{"compound": "BaAs2Te2Se6", "space_group": "No. 2", "system": "(110) surface plane, 13.0 Å slab", "method": "DFT (r2SCAN)", "surface electron affinity (EA) [eV]": 3.94}
{"compound": "CuRhSnS4", "space_group": "No. 74", "system": "(011) surface plane, a half layer of Sn termination above Cu, from the bulk band edges", "method": "hybrid DFT (HSE06)", "surface electron affinity (EA) [eV]": 4.07}
{"compound": "Pb4S3Se", "space_group": "No. 11", "system": "(010) surface plane, 6.3 Å slab", "method": "HISS+SOC", "surface electron affinity (EA) [eV]": 3.96}
{"compound": "double perovskite LiLa2ReO6", "system": "(010) surface plane, O termination above O, from the bulk band edges", "method": "DFT (r2SCAN)", "surface electron affinity (EA) [eV]": 3.57}
{"compound": "Mg3WO6", "space_group": "No. 148", "system": "(11-20) surface plane, O termination above 2 Mg, from the bulk band edges", "method": "hybrid DFT (HSE06)", "surface electron affinity (EA) [eV]": 2.49}
{"compound": "HfTi2Pd4Sb4", "space_group": "No. 121", "system": "(001) surface plane, a half layer of Pd termination above HfSb2, from the bulk band edges", "method": "DFT (r2SCAN)", "surface electron affinity (EA) [eV]": 3.84}
{"compound": "Ga2AlP3", "space_group": "Cc", "system": "(010) surface, 11.6 Å film", "method": "vdW-DF-cx", "surface electron affinity (EA) [eV]": 4.34}
{"compound": "LiLa2HO3", "space_group": "No. 71", "system": "(011) surface plane, LiH termination above O, from the bulk band edges", "method": "DFT (r2SCAN)", "surface electron affinity (EA) [eV]": 2.90}
{"compound": "HP3-silicon disulfide", "system": "(112) surface plane, a half layer of S termination above Si, from the bulk band edges", "method": "DFT (r2SCAN)", "surface electron affinity (EA) [eV]": 3.33}
{"compound": "Fe2Se3S", "space_group": "No. 6", "system": "(001) surface plane, Se termination above Fe and Se, from the bulk band edges", "method": "hybrid DFT (HSE06)", "surface electron affinity (EA) [eV]": 3.75}
{"compound": "CaGa2As2", "space_group": "R-3m", "system": "(01-12) surface, ending in half a plane of Ca over Ga, from the bulk band edges", "method": "hybrid DFT (HSE06)", "surface electron affinity (EA) [eV]": 2.03}
{"compound": "CaAlSiN3", "space_group": "P21", "system": "(10-1) surface, ending in N over Si, from the bulk band edges", "method": "DFT (r2SCAN)", "surface electron affinity (EA) [eV]": 0.36}
{"compound": "Rb2NaMoF6", "space_group": "No. 225", "system": "(100) surface plane, a half layer of Rb termination above F, from the bulk band edges", "method": "hybrid DFT (HSE06)", "surface electron affinity (EA) [eV]": -0.61}
{"compound": "Rb2GeBr2I2", "space_group": "No. 139", "system": "(100) surface plane, 13.6 Å slab", "method": "hybrid DFT (HSE06)", "surface electron affinity (EA) [eV]": 3.37}
{"compound": "indium(III) oxide (In2O3)", "space_group": "No. 61", "system": "(011) surface plane, a half layer of O termination above In (out of In2O), InO (out of In2O), a half layer of O and In, from the bulk band edges", "measured": "In2O3 (Ia-3): surface electron affinity = 4.45 eV", "method": "DFT (r2SCAN)", "surface electron affinity (EA) [eV]": 4.96}
{"compound": "Cd5STe4", "space_group": "No. 8", "system": "(010) surface plane, 6.8 Å slab", "method": "DFT-PBEsol", "surface electron affinity (EA) [eV]": 3.82}
{"compound": "PbGaO(BO3)", "space_group": "No. 62", "system": "(001) surface plane, O termination above Pb, B, 2 O, O and 2 Ga, from the bulk band edges", "method": "hybrid DFT (HSE06)", "surface electron affinity (EA) [eV]": 3.69}
{"compound": "Ca4BiNTe", "space_group": "No. 63", "system": "(101) surface plane, Ca4BiNTe termination above Ca4BiNTe, from the bulk band edges", "method": "hybrid DFT (HSE06)", "surface electron affinity (EA) [eV]": 2.43}
{"compound": "SrIn2Se4", "space_group": "Fddd", "system": "(010) surface, ending in half a plane of Sr over Se, In2Se2, Se, Sr and Se, from the bulk band edges", "method": "hybrid DFT (HSE06)", "surface electron affinity (EA) [eV]": 2.46}
{"compound": "Cs3AsSe4", "space_group": "Pnma", "system": "(011) surface, ending in half a plane of Se over Se, from the bulk band edges", "method": "hybrid DFT (HSE06)", "surface electron affinity (EA) [eV]": 3.04}
{"compound": "Bi6ZnO8(SO4)2", "space_group": "C2", "system": "(001) surface, ending in half a plane of O over O, from the bulk band edges", "method": "hybrid DFT (HSE06)", "surface electron affinity (EA) [eV]": 3.50}
{"compound": "Rb2N3I", "space_group": "No. 127", "system": "(100) surface plane, 9.3 Å slab", "method": "HISS", "surface electron affinity (EA) [eV]": 1.09}
{"compound": "Mg2HgCdSe4", "space_group": "I-42m", "system": "(110) surface, ending in Mg2Se2 over HgCdSe2, from the bulk band edges", "method": "hybrid DFT (HSE06)", "surface electron affinity (EA) [eV]": 4.29}
{"compound": "Be4Te3Se", "space_group": "P-4m2", "system": "(001) surface, ending in half a plane of Be over Se, from the bulk band edges", "method": "hybrid DFT (HSE06)", "surface electron affinity (EA) [eV]": 3.03}
{"compound": "aluminium oxychloride (AlOCl)", "space_group": "No. 29", "system": "(010) surface plane, Cl termination above Al, from the bulk band edges", "method": "r²SCAN+rVV10", "surface electron affinity (EA) [eV]": 3.61}
{"compound": "plattnerite (lead dioxide)", "system": "(001) surface plane, 3.4 Å slab", "method": "optPBE-vdW", "surface electron affinity (EA) [eV]": 6.90}
{"compound": "CaScCuSe3", "space_group": "No. 11", "system": "(010) surface plane, 7.7 Å slab", "method": "DFT-PBEsol", "surface electron affinity (EA) [eV]": 3.67}
{"compound": "beta-sodium azide", "system": "(10-10) surface plane, 10.5 Å slab", "method": "hybrid DFT (HSE06)", "surface electron affinity (EA) [eV]": 2.21}
{"compound": "CuInSnSe4", "space_group": "I-4", "system": "(001) surface, ending in Sn over 2 Se, from the bulk band edges", "method": "hybrid DFT (HSE06)", "surface electron affinity (EA) [eV]": 3.76}
{"compound": "CaScO(AsO4)", "space_group": "C2/c", "system": "(11-2) surface, ending in O over O and O, from the bulk band edges", "method": "DFT (r2SCAN)", "surface electron affinity (EA) [eV]": 4.17}
{"compound": "tin diselenide (SnSe2)", "space_group": "No. 166", "system": "2D form, 5L", "measured": "SnSe2 (P-3m1): surface electron affinity = 5.18 eV (n-type)", "method": "DFT (LDA)", "surface electron affinity (EA) [eV]": 5.80}
{"compound": "Ba3CaBi2O9", "space_group": "No. 164", "system": "(10-10) surface plane, a half layer of O termination above BaBiO, 2 O and BaCaO, from the bulk band edges", "method": "hybrid DFT (HSE06)", "surface electron affinity (EA) [eV]": 4.72}